| compound | symmetry | system | functional | remark | result |
|---|---|---|---|---|---|
| Cd$_{2}$SeS | P$\bar{4}$m2 | H at an interstitial site, in the growth that favours it most | r2SCAN+rVV10 with HSE06 band edges | further charges may be stable | formation energy at the VBM for charge state +1 0.30 eV; formation energy at the VBM for charge state -1 3.64 eV |
| Mg4P6N12S | I-43m | N on S's site, in the growth that favours it most | r2SCAN with HSE06 band edges | - | formation energy at the VBM for charge state 0 2.02 eV; formation energy at the VBM for charge state -1 3.81 eV |
| C$_{4}$H$_{6}$N$_{8}$S$_{2}$ | P2$_{1}$/c | O dopant on a N site, site 4e at 0.07 0.72 0.49, in equilibrium with the phases into which the crystal would decompose | r2SCAN+rVV10 with HSE06 band edges | - | formation energy at the VBM for charge state +1 -0.58 eV; formation energy at the VBM for charge state 0 0.23 eV; formation energy at the VBM for charge state -1 3.16 eV |
| MgPSeS2 | C2/m | O on S's site, in the growth that favours it most | r2SCAN+rVV10 with HSE06 band edges | further charges may be stable | formation energy at the VBM for charge state 0 0.78 eV |
| YWN3 | C2/c | interstitial N, in the growth that favours it most | r2SCAN with HSE06 band edges | further charges may be stable | formation energy at the VBM for charge state +3 0.28 eV; formation energy at the VBM for charge state +2 1.25 eV; formation energy at the VBM for charge state +1 2.19 eV; formation energy at the VBM for charge state 0 3.61 eV; formation energy at the VBM for charge state -1 5.43 eV; formation energy at the VBM for charge state -2 8.73 eV |
| Cd$_{3}$Se$_{2}$S | Cc | interstitial S, in the growth that favours it most | r2SCAN+rVV10 with HSE06 band edges | - | formation energy at the VBM for charge state +2 1.44 eV; formation energy at the VBM for charge state +1 1.30 eV; formation energy at the VBM for charge state 0 1.70 eV; formation energy at the VBM for charge state -1 4.29 eV; formation energy at the VBM for charge state -2 6.06 eV |
| alpha-Zn$_{2}$V$_{2}$O$_{7}$ | C2/c | N dopant on an O site, site 8f at 0.22 0.27 0.36, in the growth that favours it most | r2SCAN with HSE06 band edges | - | formation energy at the VBM for charge state +1 2.49 eV; formation energy at the VBM for charge state 0 3.53 eV; formation energy at the VBM for charge state -1 5.46 eV |
| LaInGeS4 | P21 | interstitial H, in the growth that favours it most | r2SCAN+rVV10 with HSE06 band edges | - | formation energy at the VBM for charge state +1 0.29 eV; formation energy at the VBM for charge state 0 1.93 eV; formation energy at the VBM for charge state -1 2.84 eV |
| Mg$_{2}$In$_{2}$Se$_{5}$ | P$\bar{3}$m1 | interstitial In, in the growth that favours it most | r2SCAN+rVV10 with HSE06 band edges | - | formation energy at the VBM for charge state +1 0.61 eV; formation energy at the VBM for charge state 0 2.04 eV; formation energy at the VBM for charge state -1 4.10 eV |
| Cu$_{2}$MgTiS$_{4}$ | I$\bar{4}$2m | Zn dopant on a Cu site, in the growth that favours it most | r2SCAN with HSE06 band edges | further charges may be stable | formation energy at the VBM for charge state +1 -0.36 eV; formation energy at the VBM for charge state 0 1.27 eV |
| YScSe$_{3}$ | C2/m | N dopant on a Se site, site 8j at 0.24 0.16 0.25, in the growth that favours it most | r2SCAN+rVV10 with HSE06 band edges | - | formation energy at the VBM for charge state 0 2.31 eV; formation energy at the VBM for charge state -1 2.32 eV |
| SrZrO$_{3}$ | Pnma | Cl dopant on an O site, site 4c at 0.48 0.25 0.57, in the growth that favours it most | r2SCAN with HSE06 band edges | further charges may be stable | formation energy at the VBM for charge state +1 -2.17 eV; formation energy at the VBM for charge state 0 3.14 eV |
| BaSr$_{2}$O$_{3}$ | Immm | Li dopant on a Sr site, in the growth that favours it most | r2SCAN with HSE06 band edges | further charges may be stable | formation energy at the VBM for charge state +1 2.05 eV; formation energy at the VBM for charge state 0 1.73 eV; formation energy at the VBM for charge state -1 2.24 eV |
| rock-salt MgS | Fm$\bar{3}$m | Cu dopant on a Mg site, in the growth that favours it most | r2SCAN with HSE06 band edges | - | formation energy at the VBM for charge state +1 0.40 eV; formation energy at the VBM for charge state 0 1.00 eV; formation energy at the VBM for charge state -1 2.62 eV |
| K$_{3}$PaSn$_{2}$S$_{6}$ | C2/m | missing S atom, site 4i at 0.26 0 0.71, in the growth that favours it most | r2SCAN+rVV10 with HSE06 band edges | further charges may be stable | formation energy at the VBM for charge state +2 0.63 eV; formation energy at the VBM for charge state +1 1.41 eV |
| Ge(SeO$_{3}$)$_{2}$ | P2$_{1}$/c | Sb dopant on a Ge site, in the growth that favours it most | r2SCAN with HSE06 band edges | - | formation energy at the VBM for charge state +1 -2.72 eV; formation energy at the VBM for charge state 0 1.45 eV; formation energy at the VBM for charge state -1 5.08 eV |
| La(CN$_{2}$)F | Cmcm | missing N atom, in equilibrium with the phases into which the crystal would decompose | r2SCAN with HSE06 band edges | - | formation energy at the VBM for charge state +1 -1.23 eV; formation energy at the VBM for charge state 0 2.08 eV; formation energy at the VBM for charge state -1 5.59 eV; formation energy at the VBM for charge state -2 9.14 eV; formation energy at the VBM for charge state -3 13.14 eV |
| Cu$_{6}$NbVTe$_{8}$ | P$\bar{4}$2m | Mg dopant on a Cu site, site 2f at 0.5 0 0.5, in the growth that favours it most | r2SCAN+rVV10 with HSE06 band edges | - | formation energy at the VBM for charge state +1 0.72 eV; formation energy at the VBM for charge state 0 1.21 eV; formation energy at the VBM for charge state -1 2.06 eV; formation energy at the VBM for charge state -2 3.47 eV |
| BaAl2Te4 | P4/nbm | Al on Te's site, in the growth that favours it most | r2SCAN+rVV10 with HSE06 band edges | further charges may be stable | formation energy at the VBM for charge state +1 1.75 eV; formation energy at the VBM for charge state 0 3.07 eV; formation energy at the VBM for charge state -1 5.01 eV; formation energy at the VBM for charge state -2 7.28 eV |
| Pa$_{3}$Rh$_{3}$Sb$_{4}$ | I$\bar{4}$3d | Te dopant on a Sb site, in the growth that favours it most | r2SCAN with HSE06 band edges | further charges may be stable | formation energy at the VBM for charge state +1 -0.47 eV; formation energy at the VBM for charge state 0 0.42 eV |
| Ag$_{2}$CdGeTe$_{2}$Se$_{2}$ | C2 | Se antisite on the Te site, in the growth that favours it most | r2SCAN+rVV10 with HSE06 band edges | - | formation energy at the VBM for charge state 0 0.11 eV |
| IrP3O9 | P-1 | N on O's site, site 2i at 0.48 0.17 0.23, in the growth that favours it most | r2SCAN with HSE06 band edges | further charges may be stable | formation energy at the VBM for charge state 0 2.17 eV; formation energy at the VBM for charge state -1 3.78 eV |
| MgBeSn2P4 | I-4 | Sn vacancy, site 2d at 0 0.5 0.75, in the growth that favours it most | r2SCAN with HSE06 band edges | further charges may be stable | formation energy at the VBM for charge state -4 9.95 eV |
| gamma-Y2Si2O7 | P21/c | interstitial Y, in the growth that favours it most | r2SCAN with HSE06 band edges | further charges may be stable | formation energy at the VBM for charge state +3 -7.97 eV; formation energy at the VBM for charge state +2 -3.95 eV; formation energy at the VBM for charge state +1 1.11 eV; formation energy at the VBM for charge state 0 6.93 eV |